| formula | space group | system | functional | remark | result | expt. |
|---|---|---|---|---|---|---|
| YAuGeTe$_{3}$ | Cmcm, orthorhombic | - | r²SCAN+rVV10 | - | hull distance 124 meV atom⁻¹; E$_{coh}$ per atom 3.91 eV/atom; DOS(E$_{F}$) 0.12 per eV per atom; unenhanced Sommerfeld coefficient γ 1.68 mJ/(mol K²); D$_{calc}$ 7.17 g/cm3; formation energy E$_{f}$ calculated with spin–orbit coupling (SOC) -0.614 eV/atom | - |
| CoNi$_{2}$Li | P4/mmm, tetragonal | - | PBEsol+DMFT | - | coefficient of the T-linear term in the electronic heat capacity 60.80 mJ/(mol K²) | - |
| HfRhPt | Imm2, orthorhombic | at the lattice parameters of TaRhPt | PBEsol+DMFT | - | coefficient of the T-linear term in the electronic heat capacity 4.662 mJ/(mol K²) | - |
| Ag$_{2}$PdO$_{2}$ | Immm, orthorhombic | - | DFT-r2SCAN | - | molar heat capacity at constant volume at 50 K 40.5 J/(mol K); molar heat capacity at constant volume at 100 K 67.0 J/(mol K); molar heat capacity at constant volume at 200 K 96.0 J/(mol K); molar heat capacity at constant volume at 298 K 109.0 J/(mol K); molar heat capacity at constant volume at 600 K 120.5 J/(mol K); molar heat capacity at constant volume at 1000 K 123.0 J/(mol K) | - |
| Zr$_{3}$Al$_{3}$C$_{5}$ | P6$_{3}$/mmc, hexagonal | - | DFT-r2SCAN | - | hull distance 0.0 meV atom⁻¹; E$_{coh}$ per atom 6.68 eV/atom; DOS(E$_{F}$) 0.08 per eV per atom; unenhanced Sommerfeld coefficient γ 2.2 mJ/(mol K²); D$_{calc}$ 5.13 g/cm3 | density 5.02 g/cm³ (ceramic) |
| ZrNiSi4 | R-3m | - | DFT-PBEsol | - | min. optical phonon freq. at Γ (imag. as negative) 130.9 cm⁻¹; mean linear expansion coefficient α at room temperature 8.214 ppm/°C; linear thermal expansion coefficient perpendicular to the c axis at room temperature 7.597 ppm/°C; linear expansion coefficient α$_{∥c}$ at room temperature 9.449 ppm/°C; thermodynamic Grüneisen parameter γ$_{th}$ at room temperature 1.490; isobaric heat capacity at room temperature 131.28 J/(mol K) | - |
| ScMgRhPt | F-43m | - | DFT-r2SCAN | - | hull distance 0.0 meV atom⁻¹; E$_{coh}$ per atom 5.22 eV/atom; DOS(E$_{F}$) 0.42 per eV per atom; unenhanced Sommerfeld coefficient γ 3.96 mJ/(mol K²); D$_{calc}$ 9.53 g/cm3; formation energy E$_{f}$ calculated with spin–orbit coupling (SOC) -0.997 eV/atom | - |
| Y$_{2}$AgAl$_{3}$ | Cm, monoclinic | - | DFT-r2SCAN | - | hull distance 21 meV atom⁻¹; E$_{coh}$ per atom 4.15 eV/atom; DOS(E$_{F}$) 0.46 per eV per atom; unenhanced Sommerfeld coefficient γ 6.54 mJ/(mol K²); D$_{calc}$ 4.75 g/cm3 | - |
| beta-C$_{2}$H$_{2}$CaO$_{4}$ | - | - | r²SCAN+rVV10 | - | molar heat capacity at constant volume at 50 K 36.9 J/(mol K); molar heat capacity at constant volume at 100 K 75.6 J/(mol K); molar heat capacity at constant volume at 200 K 109.8 J/(mol K); molar heat capacity at constant volume at 298 K 126.0 J/(mol K); molar heat capacity at constant volume at 600 K 164.7 J/(mol K); molar heat capacity at constant volume at 1000 K 191.7 J/(mol K) | - |
| Ca$_{7}$Sn$_{3}$O$_{2}$ | Cmmm, orthorhombic | - | DFT-r2SCAN | - | hull distance 90 meV atom⁻¹; E$_{coh}$ per atom 4.04 eV/atom; DOS(E$_{F}$) 0.34 per eV per atom; unenhanced Sommerfeld coefficient γ 9.6 mJ/(mol K²); D$_{calc}$ 3.94 g/cm3; formation energy E$_{f}$ calculated with spin–orbit coupling (SOC) -1.542 eV/atom | - |
| TaNi | P4/mmm, tetragonal | at the lattice parameters of TaPt | PBEsol+DMFT | - | coefficient of the T-linear term in the electronic heat capacity 6.000 mJ/(mol K²) | - |
| CoPdNi | Imm2, orthorhombic | - | PBEsol+DMFT | - | coefficient of the T-linear term in the electronic heat capacity 98.73 mJ/(mol K²) | - |
| filled skutterudite SrFe$_{4}$Sb$_{12}$ | - | - | DFT-r2SCAN | - | molar heat capacity at constant volume at 50 K 151 J/(mol K); molar heat capacity at constant volume at 100 K 298 J/(mol K); molar heat capacity at constant volume at 200 K 382 J/(mol K); molar heat capacity at constant volume at 298 K 405 J/(mol K); molar heat capacity at constant volume at 600 K 420 J/(mol K); molar heat capacity at constant volume at 1000 K 422 J/(mol K) | - |
| Ba8Pd4Pt | R-3m | - | DFT-r2SCAN | - | hull distance 30 meV atom⁻¹; E$_{coh}$ per atom 3.48 eV/atom; DOS(E$_{F}$) 0.44 per eV per atom; unenhanced Sommerfeld coefficient γ 13.7 mJ/(mol K²); D$_{calc}$ 5.30 g/cm3; formation energy E$_{f}$ calculated with spin–orbit coupling (SOC) -0.511 eV/atom | - |
| CoGe$_{2}$ | Cmce, orthorhombic | - | DFT-r2SCAN | - | vibrational contribution to the entropy at 50 K 5.7 J/(mol K); vibrational contribution to the entropy at 100 K 26.1 J/(mol K); vibrational contribution to the entropy at 200 K 64.5 J/(mol K); vibrational contribution to the entropy at 298 K 91.5 J/(mol K); vibrational contribution to the entropy at 600 K 141.9 J/(mol K); vibrational contribution to the entropy at 1000 K 179.7 J/(mol K) | - |
| Mg$_{4}$Ag$_{5}$In | P4/mmm, tetragonal | - | DFT-r2SCAN | - | hull distance 18 meV atom⁻¹; E$_{coh}$ per atom 2.54 eV/atom; DOS(E$_{F}$) 0.27 per eV per atom; unenhanced Sommerfeld coefficient γ 6.3 mJ/(mol K²); D$_{calc}$ 6.77 g/cm3 | - |
| In3Ga7 | C2/m | - | DFT-r2SCAN | - | hull distance 91 meV atom⁻¹; E$_{coh}$ per atom 2.62 eV/atom; DOS(E$_{F}$) 0.37 per eV per atom; unenhanced Sommerfeld coefficient γ 8.8 mJ/(mol K²); D$_{calc}$ 6.53 g/cm3 | - |
| Sc$_{5}$Ru$_{3}$ | P4/mmm, tetragonal | - | DFT-r2SCAN | - | hull distance 1 meV atom⁻¹; E$_{coh}$ per atom 5.42 eV/atom; DOS(E$_{F}$) 0.47 per eV per atom; unenhanced Sommerfeld coefficient γ 8.80 mJ/(mol K²); D$_{calc}$ 5.80 g/cm3 | - |
| InZr$_{3}$Te$_{6}$ | P2$_{1}$/m, monoclinic | - | r²SCAN+rVV10 | - | hull distance 71 meV atom⁻¹; E$_{coh}$ per atom 4.44 eV/atom; DOS(E$_{F}$) 0.27 per eV per atom; unenhanced Sommerfeld coefficient γ 6.4 mJ/(mol K²); D$_{calc}$ 6.32 g/cm3; formation energy E$_{f}$ calculated with spin–orbit coupling (SOC) -0.875 eV/atom | - |
| CaY$_{3}$Ru$_{2}$ | P4/mmm, tetragonal | - | DFT-r2SCAN | - | hull distance 25 meV atom⁻¹; E$_{coh}$ per atom 4.76 eV/atom; DOS(E$_{F}$) 0.59 per eV per atom; unenhanced Sommerfeld coefficient γ 8.34 mJ/(mol K²); D$_{calc}$ 5.55 g/cm3 | - |
| Ba2Pd5Bi3 | Ibam | - | r²SCAN+rVV10 | - | hull distance 47 meV atom⁻¹; E$_{coh}$ per atom 4.02 eV/atom; DOS(E$_{F}$) 0.65 per eV per atom; unenhanced Sommerfeld coefficient γ 15.4 mJ/(mol K²); D$_{calc}$ 9.65 g/cm3; formation energy E$_{f}$ calculated with spin–orbit coupling (SOC) -0.559 eV/atom | - |
| Zr$_{3}$Co | Pnma, orthorhombic | - | DFT-r2SCAN | - | hull distance 41 meV atom⁻¹; E$_{coh}$ per atom 5.57 eV/atom; DOS(E$_{F}$) 1.21 per eV per atom; unenhanced Sommerfeld coefficient γ 11.36 mJ/(mol K²); D$_{calc}$ 6.86 g/cm3 | Zr3Co (PuBr3 (BRe3) type, Cmcm): density 7.07 g/cm³ |
| Zr$_{4}$PN$_{3}$ | P6$_{3}$/mmc, hexagonal | - | DFT-r2SCAN | - | hull distance 85 meV atom⁻¹; E$_{coh}$ per atom 6.83 eV/atom; DOS(E$_{F}$) 0.20 per eV per atom; unenhanced Sommerfeld coefficient γ 3.68 mJ/(mol K²); D$_{calc}$ 6.71 g/cm3 | - |
| ordered Sr$_{0.5}$Ca$_{0.5}$IrFeSi$_{2}$ | C222, orthorhombic | at the lattice parameters of SrCaIr$_{2}$Fe$_{2}$Ge$_{4}$ | PBEsol+DMFT | - | coefficient of the T-linear term in the electronic heat capacity 11.275 mJ/(mol K²) | - |
| ScCoAl5 | P4/mmm | - | DFT-r2SCAN | - | molar heat capacity at constant volume at 50 K 14.7 J/(mol K); molar heat capacity at constant volume at 100 K 66.5 J/(mol K); molar heat capacity at constant volume at 200 K 130.2 J/(mol K); molar heat capacity at constant volume at 298 K 151.9 J/(mol K); molar heat capacity at constant volume at 600 K 168.7 J/(mol K); molar heat capacity at constant volume at 1000 K 172.2 J/(mol K) | - |
| Ti$_{3}$CN$_{2}$ | Immm, orthorhombic | - | PBEsol+DMFT | - | coefficient of the T-linear term in the electronic heat capacity 5.844 mJ/(mol K²) | - |
| Sr$_{10}$Al$_{4}$Si$_{6}$O | Immm, orthorhombic | - | DFT-r2SCAN | - | hull distance 11 meV atom⁻¹; E$_{coh}$ per atom 3.73 eV/atom; DOS(E$_{F}$) 0.16 per eV per atom; unenhanced Sommerfeld coefficient γ 8.0 mJ/(mol K²); D$_{calc}$ 3.26 g/cm3 | - |
| Ta$_{4}$W$_{3}$Fe | Pmmm, orthorhombic | - | DFT-r2SCAN | - | hull distance 42 meV atom⁻¹; E$_{coh}$ per atom 7.61 eV/atom; DOS(E$_{F}$) 0.49 per eV per atom; unenhanced Sommerfeld coefficient γ 9.28 mJ/(mol K²); D$_{calc}$ 17 g/cm3; formation energy E$_{f}$ calculated with spin–orbit coupling (SOC) -0.061 eV/atom | - |
| PtSi | P212121 | - | r²SCAN, harmonic, at constant volume | - | C$_{v}$ (r2SCAN, harmonic, T = 298 K) 45.0 J/(mol K) | - |
| amorphous Sb56Ge8S36 | - | - | r²SCAN+rVV10 | a learned potential made the glass | vibrational entropy (300 K) 4.87 k_B per atom; vibrational zero-point energy 27.7 meV atom⁻¹ | - |
| Sc4RhPt5 | C2/m | - | DFT-r2SCAN | - | hull distance 25 meV atom⁻¹; E$_{coh}$ per atom 6.18 eV/atom; DOS(E$_{F}$) 0.38 per eV per atom; unenhanced Sommerfeld coefficient γ 8.9 mJ/(mol K²); D$_{calc}$ 12.54 g/cm3; formation energy E$_{f}$ calculated with spin–orbit coupling (SOC) -1.158 eV/atom | - |
| Y$_{5}$Ir$_{2}$O$_{12}$ | C2/m, monoclinic | - | DFT-r2SCAN | - | vibrational contribution to the entropy at 50 K 23 J/(mol K); vibrational contribution to the entropy at 100 K 89 J/(mol K); vibrational contribution to the entropy at 200 K 243 J/(mol K); vibrational contribution to the entropy at 298 K 378 J/(mol K); vibrational contribution to the entropy at 600 K 669 J/(mol K); vibrational contribution to the entropy at 1000 K 901 J/(mol K) | - |